First-principles data

With MS2, we obtain for Sr₃BrCl₅ (#38) (remark: doubtful) a harmonic mean of the directional hole effective masses of 2.302 mₑ.

Calculations on Mg2Si2AsP3 (C2) with r2SCAN shifted to the HSE06 gap yield a calculated absorption onset relative to the band gap of 0.81 eV, a direct optical absorption onset E_onset at 10 μm⁻¹ of 3.32 eV, an α at 589 nm (direct transitions only) of 0.0052 per μm and an ideal PCE at 0.5 μm absorber thickness (direct transitions only) of 5.9 %.

Calculations on BaPdBi₂ (#63) with HISS yield a D(E) averaged from about 0.2 eV below to about 0.2 eV above EF of 0.302 states/eV per atom.

Calculations on the (105) surface of La₃Cu₂ (#139) with r²SCAN yield a vacuum work function of 3.03 eV.

Calculations on GdY₁₅O₂₄ (#5) with r²SCAN yield a distance to the convex hull of 0.0 meV/atom, a cohesive energy of 7.21 eV per atom and a calculated density of 5.19 g/cm3.

Calculations on a thin film exposing the (001) face of Sr₅Sn₂ (about 8 Å thick, with Al for the outermost Sn) with HSEsol yield a calculated electronic band gap of 0.00 eV.

With HSE, we obtain for CSi₇ (#115) (remark: doubtful) a calculated electronic band gap of 0.27 eV.

Calculations on Li₂CN₂ (#139) with r²SCAN yield a specific heat at constant volume at 298 K of 1.49 J g⁻¹ K⁻¹.

With r²SCAN, we obtain for BeSnN₂ (#122) a F_vib including zero-point energy at 50 K of 87 meV/atom, a F_vib including zero-point energy at 100 K of 86 meV/atom, a F_vib including zero-point energy at 200 K of 81 meV/atom, a F_vib including zero-point energy at 298 K of 69 meV/atom, a F_vib including zero-point energy at 600 K of 4 meV/atom and a F_vib including zero-point energy at 1000 K of -136 meV/atom.

Calculations on the (01-12) surface of CaCu₂F₉ (#150) (CuF₂ termination above F, from the bulk band edges) with r²SCAN (remark: The electron affinity lies outside the usual range, so it may be wrong) yield a surface ionization potential (IP) of 9.29 eV.

With GGA-PBEsol, we obtain for ScZr4Al (Cmmm) an enthalpy of formation of -0.16 eV per atom.

With r²SCAN, we obtain for V₅Rh₄Ir (#123) a shortest V–Rh distance of 2.63 Å and a shortest V–Ir distance of 2.65 Å.

Calculations on As on Ge's site in GeSiS3 (P21/c) (in the growth that favours it most) with r2SCAN+rVV10 with HSE06 band edges yield a formation energy E_f of the defect with charge +1 for a Fermi level at the top of the valence band of -0.20 eV, a formation energy E_f of the defect with charge 0 for a Fermi level at the top of the valence band of 1.37 eV and a formation energy E_f of the defect with charge -1 for a Fermi level at the top of the valence band of 3.00 eV.

Calculations on Ca₄Cu (#12) with isotropic Eliashberg theory in r2SCAN yield a superconducting Tc within the isotropic approximation to Eliashberg theory of 0.0 K.

With r2SCAN+U, we obtain for wattersite Hg₅CrO₆ a shortest Cr–O distance of 1.65 Å and a shortest Hg–O distance of 2.04 Å.

With HSE06 with spin–orbit coupling, we obtain for conduction electrons in C₆H₁₂MgO₁₄P₂ (#2) a highest power factor normalised by the relaxation time at 300 K of 7.2 ×10¹⁰ W/(m K² s), a highest power factor normalised by the relaxation time at 600 K of 11 ×10¹⁰ W/(m K² s) and a highest power factor normalised by the relaxation time at 900 K of 12 ×10¹⁰ W/(m K² s).